We ran PET-OMat-S (machine-learned potential) on cubic Laves phase CaPt2 and found that its E_form is -0.95 eV atom⁻¹.
When barium metaborate in Pbcn is calculated with r²SCAN, the E_form is -2.88 eV atom⁻¹.
When orthorhombic chromium monoboride (NSP calculation) is calculated with r²SCAN, the E_form is -0.41 eV atom⁻¹. When CrB (Cmcm) is measured, the formation enthalpy is -75.31 kJ/mol, or -0.3903 eV/atom (298 K).
We ran r2SCAN+rVV10 on K2PdS2 in Immm and found that its E_form is -1.08 eV atom⁻¹.